First-principles data

* TiSnO4 (space group I-4m2), valence-band holes: HSE06 with spin–orbit coupling Seebeck coefficient S at T = 300 K and doping concentration 1e+18 cm⁻³ 740 μV/K, Seebeck coefficient S at T = 300 K and doping concentration 1e+19 cm⁻³ 541 μV/K, Seebeck coefficient S at T = 300 K and doping concentration 1e+20 cm⁻³ 344 μV/K, Seebeck coefficient S at T = 300 K and doping concentration 1e+21 cm⁻³ 154 μV/K
* Mg3In2S6 (space group R3), mobile electrons: r2SCAN with spin–orbit coupling Seebeck coefficient S at T = 300 K and doping concentration 1e+18 cm⁻³ -335 μV/K, Seebeck coefficient S at T = 300 K and doping concentration 1e+19 cm⁻³ -154 μV/K, Seebeck coefficient S at T = 300 K and doping concentration 1e+20 cm⁻³ -43 μV/K
* tin monoxide (space group Cmce), mobile electrons: HSE06 with spin–orbit coupling Seebeck coefficient S at T = 300 K and doping concentration 1e+18 cm⁻³ -478 μV/K, Seebeck coefficient S at T = 300 K and doping concentration 1e+19 cm⁻³ -283 μV/K, Seebeck coefficient S at T = 300 K and doping concentration 1e+20 cm⁻³ -112 μV/K, Seebeck coefficient S at T = 300 K and doping concentration 1e+21 cm⁻³ -30 μV/K
* As2SeS2 (space group P2_1/c), valence-band holes: HSE06 with spin–orbit coupling Seebeck coefficient S at T = 300 K and doping concentration 1e+18 cm⁻³ 567 μV/K, Seebeck coefficient S at T = 300 K and doping concentration 1e+19 cm⁻³ 370 μV/K, Seebeck coefficient S at T = 300 K and doping concentration 1e+20 cm⁻³ 184 μV/K, Seebeck coefficient S at T = 300 K and doping concentration 1e+21 cm⁻³ 55 μV/K